Simulation summary

With DFT-r2SCAN, we obtain for Pd2Cu2Sb (R-3m) a real permittivity ε′ at 633 nm of -5.6 and an Im(ε) at 633 nm of 7.9. With r2SCAN+rVV10 with HSE06 band edges, we obtain for the trigonal Mg3Nb6O11(0001)/cubic rubidium manganese fluoride (111) heterojunction a valence band step from the substrate to the film of 3.69 eV and a conduction band step from the substrate to the film of -0.62 eV. With r2SCAN+rVV10, we obtain for tetragonal Ag2HgSiTe4 (I-42m) an rms vibrational amplitude of silver along a single axis at T = 0 K of 0.055 Å, an rms vibrational amplitude of mercury along a single axis at T = 0 K of 0.049 Å, an rms vibrational amplitude of silicon along a single axis at T = 0 K of 0.052 Å and an rms vibrational amplitude of tellurium along a single axis at T = 0 K of 0.043 Å. Calculations on Mg2CuAgSb2 (I-4c2) with DFT-r2SCAN yield an E_f of -0.26 eV atom⁻¹. Calculations on the In0.3125Al0.6875As0.5Sb0.5/Al0.3125Ga0.6875Sb heterojunction, coherently strained to (001)-oriented Al0.0625Ga0.9375Sb with HSE06 with spin–orbit coupling yield a conduction band step from the first layer to the second layer of 0.096 eV, a valence band step from the second layer to the first layer of -0.387 eV, a calculated band gap of the first layer of 1.271 eV and a calculated band gap of the second layer of 0.980 eV. With r2SCAN+rVV10 with HSE06 band edges, we obtain for S(i) in trigonal FRhS (P3m1) (under the most favorable growth conditions for the defect) (remark: further charges may be stable) a formation energy (charge 0, Fermi level at VBM) of 2.55 eV. With DFT-r2SCAN, we obtain for cubic BaF12Pd4 (Im-3m) a V/N of 16.7 Å³/atom. With DFT-r2SCAN, we obtain for a dilute Sb solute in ThRu2Si2 (I4/mmm) (remark: it replaces Si; with a chemical potential of -1.94 eV for the replaced atom) a solution energy E_sol (elemental solute reference) of -0.59 eV. With DFT-r2SCAN, we obtain for vacancy-assisted diffusion of substitutional F on O sites in zircon-type ZrSiO4 (I41/amd) (q=+3) (remark: The r2SCAN search in 324 sites also met a path whose top is at only about 2.3 eV) a migration barrier in all three dimensions of 3.08 eV and an energy of the highest saddle point for an impurity jump of 3.06 eV. Calculations on monoclinic potassium orthogermanate (K4GeO4) (P21/c) with DFT-r2SCAN yield a Ge-site Vzz of 1.65 ×10²¹ V/m², an EFG asymmetry parameter η at the Ge site of 0.45, a size of the Ge NMR quadrupolar coupling CQ of 7.84 MHz and a highest-frequency Ge NQR line of 1.28 MHz. Calculations on orthorhombic InNb2S4 (Imm2) with DFT-r2SCAN yield a V/N of 22.2 Å³/atom. With DFT-r2SCAN, we obtain for Na4CeTb3S8 (R-3m) a splitting between the top valence band and the next same-spin band of 2.04 eV and an energy separation between the spin-up and spin-down valence-band maxima of 2.02 eV. With DFT-r2SCAN, we obtain for Fe3Rh4Ge (P4/mmm) (remark: metallic, and in good metals electrons carry most of the heat) a Pugh ratio (K/G) of 2.53, a longitudinal sound velocity of 5.74 km s⁻¹, a transverse sound velocity of 2.92 km s⁻¹, a vm of 3.27 km s⁻¹, a θD of 411 K and a κ_min of 1.1 W/mK. With r2SCAN+U, we obtain for triclinic FeMn2O6Sn (P1) an energy above the convex hull of 73 meV/atom, a crystal density of 5.71 g/cm³ and a DFT+SOC formation energy of -1.875 eV atom⁻¹. With DFT-r2SCAN, we obtain for La2O3 (R-3c) a La-projected ⟨ωph⟩ of 136 cm-1 and an O-projected ⟨ωph⟩ of 317 cm-1. With DFT-r2SCAN, we obtain for LaSc2Ga3 (P4/mmm) an E_f of -0.63 eV atom⁻¹.